Calculated properties

UPdIn in P-62m was studied in DFT-r2SCAN, where its shear modulus equals 32.7 GPa, its Young's modulus equals 87.8 GPa, its Poisson ratio equals 0.34, its density equals 11.3 g/cm³, its hydrostatic bulk modulus equals 89.1 GPa and its universal anisotropy index equals 1.7.
GaCu<sub>6</sub>Y<sub>12</sub> in Im-3, no. 204 was studied in DFT-r2SCAN, where its shear modulus equals 29.0 GPa, its Young's modulus equals 74.6 GPa, its Poisson ratio equals 0.29, its density equals 5.31 g/cm³, its hydrostatic bulk modulus equals 58.4 GPa and its universal anisotropy index equals 0.05.
Within r²SCAN+rVV10, AlZnSr<sub>3</sub> in Cmcm, no. 63 is found to have a shear modulus of 15.4 GPa, a Young's modulus of 37.7 GPa, a Poisson ratio of 0.22, a density of 3.41 g/cm³, a hydrostatic bulk modulus of 22.5 GPa and a universal anisotropy index of 0.21.
ZnV<sub>2</sub>Ti<sub>2</sub> in I4/mmm, no. 139 was studied in DFT-r2SCAN, where its shear modulus equals 49.5 GPa, its Young's modulus equals 129 GPa, its Poisson ratio equals 0.30, its density equals 5.78 g/cm³, its hydrostatic bulk modulus equals 110 GPa and its universal anisotropy index equals 0.29.
delta-Sb<sub>2</sub>Te was studied in r²SCAN+D4, where its shear modulus equals 22 GPa and its Young's modulus equals 54 GPa.
Within r²SCAN+rVV10, In<sub>4</sub>PH<sub>4</sub>I<sub>5</sub> in P2, no. 3 is found to have a shear modulus of 4.2 GPa and a Young's modulus of 11.3 GPa.
Ni<sub>5</sub>LaAs<sub>2</sub> in Immm, no. 71 was studied in DFT-r2SCAN, where its shear modulus equals 52.3 GPa, its Young's modulus equals 140 GPa, its Poisson ratio equals 0.34, its density equals 8.27 g/cm³, its hydrostatic bulk modulus equals 140 GPa and its universal anisotropy index equals 0.77.
Mn<sub>8</sub>Nb<sub>3</sub>Ta in P1, no. 1 was studied in DFT-r2SCAN, where its shear modulus equals 97.4 GPa, its Young's modulus equals 219 GPa, its Poisson ratio equals 0.12, its density equals 8.56 g/cm³, its hydrostatic bulk modulus equals 94.9 GPa and its universal anisotropy index equals 0.07.